DFT results

BaCu2GeS4 (space group P3_121, no. 152), n-type carriers / r2SCAN with spin–orbit coupling / largest ratio of power factor to scattering time at 300 K 6.9 ×10¹⁰ W/(m K² s) / largest ratio of power factor to scattering time at 600 K 16 ×10¹⁰ W/(m K² s) / largest ratio of power factor to scattering time at 900 K 23 ×10¹⁰ W/(m K² s)
Cu2HgGeTe3S (space group Cm, no. 8), n-type carriers / HSE06 with spin–orbit coupling / largest ratio of power factor to scattering time at 300 K 2.4 ×10¹⁰ W/(m K² s) / largest ratio of power factor to scattering time at 600 K 8.8 ×10¹⁰ W/(m K² s) / largest ratio of power factor to scattering time at 900 K 18 ×10¹⁰ W/(m K² s)
AuScSnTe3 (space group P21/m), electrons / r2SCAN with spin–orbit coupling (remark: The undoped crystal's own electrons and holes change the coefficient by 10 μV/K or more up to 10¹⁸ per cm³ at 300 K, up to 10¹⁹ at 600 K and up to 10²⁰ at 900 K, and the second set's often at heavier doping and lower temperature too. Those values, of which some even have their sign reversed, hang on the gap, and on giving electrons and holes the same relaxation time. r2SCAN usually makes a gap too narrow. HSE06 gives these bands a gap of 0.54 eV) / largest ratio of power factor to scattering time at 300 K 13 ×10¹⁰ W/(m K² s) / largest ratio of power factor to scattering time at 600 K 31 ×10¹⁰ W/(m K² s) / largest ratio of power factor to scattering time at 900 K 42 ×10¹⁰ W/(m K² s)
AuSnAs (space group C2, no. 5), n-type carriers / HSE06 with spin–orbit coupling / maximum power factor per unit relaxation time (PF/τ) for Seebeck magnitudes ≥ 100 μV/K at 300 K 21 ×10¹⁰ W/(m K² s)
SrSeO4 (space group P21/c), electrons / r2SCAN with spin–orbit coupling / largest ratio of power factor to scattering time at 300 K 3.0 ×10¹⁰ W/(m K² s) / largest ratio of power factor to scattering time at 600 K 8.1 ×10¹⁰ W/(m K² s) / largest ratio of power factor to scattering time at 900 K 14 ×10¹⁰ W/(m K² s)
Hg2(H4TeO6)(H6TeO6)·2H2O (space group P-1, no. 2), p-type transport / HSE06 with spin–orbit coupling / largest ratio of power factor to scattering time at 300 K 10 ×10¹⁰ W/(m K² s) / largest ratio of power factor to scattering time at 600 K 13 ×10¹⁰ W/(m K² s) / largest ratio of power factor to scattering time at 900 K 13 ×10¹⁰ W/(m K² s)
LiCaGaN2 (space group P21/c), electrons / r2SCAN with spin–orbit coupling / maximum power factor per unit relaxation time (PF/τ) for Seebeck magnitudes ≥ 100 μV/K at 300 K 2.2 ×10¹⁰ W/(m K² s) / maximum power factor per unit relaxation time (PF/τ) for Seebeck magnitudes ≥ 100 μV/K at 600 K 33 ×10¹⁰ W/(m K² s)
Ga3AlN4 (space group Pm, no. 6), n-type carriers / HSE06 with spin–orbit coupling / largest ratio of power factor to scattering time at 300 K 2.0 ×10¹⁰ W/(m K² s) / largest ratio of power factor to scattering time at 600 K 5.5 ×10¹⁰ W/(m K² s) / largest ratio of power factor to scattering time at 900 K 9.9 ×10¹⁰ W/(m K² s)
cristobalite-type BPO4 (space group I-4, no. 82), n-type carriers / HSE06 with spin–orbit coupling / largest ratio of power factor to scattering time at 300 K 3.1 ×10¹⁰ W/(m K² s) / largest ratio of power factor to scattering time at 600 K 8.6 ×10¹⁰ W/(m K² s) / largest ratio of power factor to scattering time at 900 K 15 ×10¹⁰ W/(m K² s)
LaGaO3 (space group Imma, no. 74), p-type transport / r2SCAN with spin–orbit coupling / largest ratio of power factor to scattering time at 300 K 50 ×10¹⁰ W/(m K² s) / largest ratio of power factor to scattering time at 600 K 76 ×10¹⁰ W/(m K² s) / largest ratio of power factor to scattering time at 900 K 85 ×10¹⁰ W/(m K² s)
TaSbO5 (space group C2/c), electrons / HSE06 with spin–orbit coupling / maximum power factor per unit relaxation time (PF/τ) for Seebeck magnitudes ≥ 100 μV/K at 600 K 20 ×10¹⁰ W/(m K² s)
LiNbF6 (space group R-3, no. 148), n-type carriers / r2SCAN with spin–orbit coupling (remark: The electrons are so heavy that they may hop rather than move in bands, which the calculation assumes) / largest ratio of power factor to scattering time at 300 K 4.6 ×10¹⁰ W/(m K² s) / largest ratio of power factor to scattering time at 600 K 3.0 ×10¹⁰ W/(m K² s) / largest ratio of power factor to scattering time at 900 K 2.2 ×10¹⁰ W/(m K² s)
gamma-MnP4, p-type transport / r2SCAN with spin–orbit coupling (remark: The undoped crystal's own electrons and holes change the coefficient by 10 μV/K or more up to 10¹⁸ per cm³ at 600 K and up to 10¹⁹ at 900 K, and the second set's often at heavier doping and lower temperature too. Those values hang on the gap, and on giving electrons and holes the same relaxation time. r2SCAN usually makes a gap too narrow. HSE06 gives these bands a gap of 1.70 eV) / largest ratio of power factor to scattering time at 300 K 5.7 ×10¹⁰ W/(m K² s) / largest ratio of power factor to scattering time at 600 K 18 ×10¹⁰ W/(m K² s) / largest ratio of power factor to scattering time at 900 K 33 ×10¹⁰ W/(m K² s)
NiSiTe (space group Pca2_1, no. 29), p-type transport / r2SCAN with spin–orbit coupling (remark: The undoped crystal's own electrons and holes change the coefficient by 10 μV/K or more up to 10²¹ per cm³ at 300 K, up to 10²¹ at 600 K and up to 10²¹ at 900 K, and the second set's often at heavier doping and lower temperature too. Those values hang on the overlap, and on giving electrons and holes the same relaxation time. r2SCAN can close a real gap. HSE06 gives these bands no gap) / largest ratio of power factor to scattering time at 300 K 21 ×10¹⁰ W/(m K² s) / largest ratio of power factor to scattering time at 600 K 50 ×10¹⁰ W/(m K² s) / largest ratio of power factor to scattering time at 900 K 60 ×10¹⁰ W/(m K² s)
Ba3ZnO4 (space group R-3c, no. 167), p-type transport / HSE06 with spin–orbit coupling / largest ratio of power factor to scattering time at 300 K 19 ×10¹⁰ W/(m K² s) / largest ratio of power factor to scattering time at 600 K 36 ×10¹⁰ W/(m K² s) / largest ratio of power factor to scattering time at 900 K 46 ×10¹⁰ W/(m K² s)
UO2(SeO3) (space group P2_1/m, no. 11), p-type transport / HSE06 with spin–orbit coupling / largest ratio of power factor to scattering time at 300 K 8.6 ×10¹⁰ W/(m K² s) / largest ratio of power factor to scattering time at 600 K 17 ×10¹⁰ W/(m K² s) / largest ratio of power factor to scattering time at 900 K 24 ×10¹⁰ W/(m K² s)
Ca3GeN3 (space group R-3), holes / r2SCAN with spin–orbit coupling (remark: The undoped crystal's own electrons and holes change the coefficient by 10 μV/K or more up to 10¹⁸ per cm³ at 600 K and up to 10¹⁹ at 900 K, and the second set's often at heavier doping and lower temperature too. Those values, of which some even have their sign reversed, hang on the gap, and on giving electrons and holes the same relaxation time. r2SCAN usually makes a gap too narrow. HSE06 gives these bands a gap of 1.26 eV) / largest ratio of power factor to scattering time at 300 K 14 ×10¹⁰ W/(m K² s) / largest ratio of power factor to scattering time at 600 K 27 ×10¹⁰ W/(m K² s) / largest ratio of power factor to scattering time at 900 K 32 ×10¹⁰ W/(m K² s)
Ag3BiCd2O6 (space group C2/m), holes / r2SCAN with spin–orbit coupling (remark: The undoped crystal's own electrons and holes change the coefficient by 10 μV/K or more up to 10²¹ per cm³ at 300 K, up to 10²¹ at 600 K and up to 10²¹ at 900 K, and the second set's often at heavier doping and lower temperature too. Those values, of which some even have their sign reversed, hang on the overlap, and on giving electrons and holes the same relaxation time. r2SCAN can close a real gap. HSE06 gives these bands a gap of 0.76 eV) / largest ratio of power factor to scattering time at 300 K 30 ×10¹⁰ W/(m K² s) / largest ratio of power factor to scattering time at 600 K 44 ×10¹⁰ W/(m K² s) / largest ratio of power factor to scattering time at 900 K 40 ×10¹⁰ W/(m K² s)
Cd4ZnO5 (space group R3m, no. 160), p-type transport / r2SCAN with spin–orbit coupling (remark: The undoped crystal's own electrons and holes change the coefficient by 10 μV/K or more up to 10¹⁹ per cm³ at 300 K, up to 10²⁰ at 600 K and up to 10²⁰ at 900 K, and the second set's often at heavier doping and lower temperature too. Those values, of which some even have their sign reversed, hang on the gap, and on giving electrons and holes the same relaxation time. r2SCAN usually makes a gap too narrow) / maximum power factor per unit relaxation time (PF/τ) for Seebeck magnitudes ≥ 100 μV/K at 300 K 7.6 ×10¹⁰ W/(m K² s)
SrZrSi3O9 (space group P-6c2, no. 188), n-type carriers / HSE06 with spin–orbit coupling / largest ratio of power factor to scattering time at 300 K 6.0 ×10¹⁰ W/(m K² s) / largest ratio of power factor to scattering time at 600 K 14 ×10¹⁰ W/(m K² s) / largest ratio of power factor to scattering time at 900 K 19 ×10¹⁰ W/(m K² s)
ZnPdTeO6 (space group P-31c, no. 163), p-type transport / HSE06 with spin–orbit coupling / largest ratio of power factor to scattering time at 300 K 29 ×10¹⁰ W/(m K² s) / largest ratio of power factor to scattering time at 600 K 42 ×10¹⁰ W/(m K² s) / largest ratio of power factor to scattering time at 900 K 44 ×10¹⁰ W/(m K² s)
lapieite (CuNiSbS3), p-type transport / HSE06 with spin–orbit coupling / largest ratio of power factor to scattering time at 300 K 14 ×10¹⁰ W/(m K² s) / largest ratio of power factor to scattering time at 600 K 35 ×10¹⁰ W/(m K² s) / largest ratio of power factor to scattering time at 900 K 45 ×10¹⁰ W/(m K² s)
BiAuOS (space group C2/m, no. 12), n-type carriers / HSE06 with spin–orbit coupling / largest ratio of power factor to scattering time at 300 K 1.9 ×10¹⁰ W/(m K² s) / largest ratio of power factor to scattering time at 600 K 5.0 ×10¹⁰ W/(m K² s) / largest ratio of power factor to scattering time at 900 K 9.0 ×10¹⁰ W/(m K² s)
CsBrO3 (space group R3m, no. 160), n-type carriers / r2SCAN with spin–orbit coupling / maximum power factor per unit relaxation time (PF/τ) for Seebeck magnitudes ≥ 100 μV/K at 300 K 4.6 ×10¹⁰ W/(m K² s)